Sr2CuSn6 (space group Amm2) / r²SCAN / hyperbolic window width: 0.21 eV / mean imaginary part of the interband dielectric function from 800 to 2500 nm: 32